Calculated properties

Ga$_{2}$Al$_{2}$Sn [#127] | r2SCAN | bandwidth of hyperbolic dispersion: 0.00 eV | absorptive part ε$_{2}$ of the interband dielectric function averaged from 800 to 2500 nm: 140
ordered Ta$_{7}$W$_{0.5}$Mo$_{0.5}$ [#123] | r2SCAN | Fermi-level density of states: 1.13 per eV per atom
C$_{6}$H$_{8}$O$_{4}$ [#1] | r²SCAN+rVV10 shifted to the HSE06 gap | n$_{∞}$: 1.62 | high-frequency dielectric constant: 2.64 | refractive index at 589 nm: 1.65 | optical birefringence (λ → ∞): 0.278 | Δn(589 nm): 0.305 | Abbe value: 42
melt-quenched amorphous antimony-selenium-sulfur (15 at.% Sb, 54 at.% Se and 31 at.% S) | r²SCAN+rVV10 (remark: a learned potential made the glass; this method failed its lab check; its conductivities tend to be low) | Allen–Feldman thermal conductivity κ$_{AF}$ at T = 600 K: 0.140 W/mK
Ag$_{2}$InAlO$_{4}$ [#164] | HSE06 | computed E$_{gap}$: 2.04 eV
LiGe$_{2}$MoO$_{6}$ [#15] | r²SCAN+U | average electron effective mass: 0.48 m₀
BaVF$_{5}$ [#19] | r²SCAN+U | rate of change of the band gap with pressure: -14.0 meV/GPa | computed derivative of the band gap with respect to ln V: 0.52 eV | computed derivative of the smallest direct gap with respect to ln V: 0.55 eV | relative change in magnetic moment per unit volumetric strain, (dM/M)/(dV/V): 0.05 | incompressibility K: 37.4 GPa
LaBr$_{2}$Cl [#11] | r²SCAN+rVV10 | K/G: 1.96 | longitudinal speed of sound: 3.52 km/s | transverse speed of sound: 1.94 km/s | average speed of sound: 2.16 km/s | Debye temperature (Θ$_{D}$): 209 K | κ$_{L}$,min: 0.43 W/mK